Li3Ag (Pmmn) by r2SCAN => mean atomic volume 16.8 Å^3/atom
Cs₂TaF₇ (cesium tantalum fluoride) (C2/c) by r2SCAN => effective mass of electrons 27.00 m₀
Y-Fe compound Y₂Fe (C2/m) by r2SCAN => calculated bandgap energy 0.00 eV
PrSmO2Cl2 (P4mm) by r2SCAN (remark: 4f levels left out) => formation energy relative to the convex hull 4 meV/atom, ρ 5.90 g/cm3
VO₂F (Cc), temp. 300 K by r2SCAN => median v_g (heat carriers, highest-κ direction) 2.9 km s⁻¹, median τ_ph (heat carriers, highest-κ direction) 2.0 ps
K₂CdPH (P2₁/m) by r2SCAN => Cd-site V_zz 5.44 ×10²¹ V/m², cadmium electric field gradient (EFG) asymmetry parameter 0.76, P-site V_zz -2.90 ×10²¹ V/m², phosphorus electric field gradient (EFG) asymmetry parameter 0.71, H-site V_zz 0.27 ×10²¹ V/m², hydrogen electric field gradient (EFG) asymmetry parameter 0.11
Gd2SnH2 (I4/mmm) by r2SCAN => optical absorption per unit volume of a small spherical particle in water between 400 and 700 nm 13 μm²/μm³, optical absorption per unit volume of a small spherical particle in water between 700 and 1350 nm 5.2 μm²/μm³
AuF (I41/amd) by r2SCAN => mean net atomic charge of Au from Bader analysis 0.57 e, mean net atomic charge of F from Bader analysis -0.57 e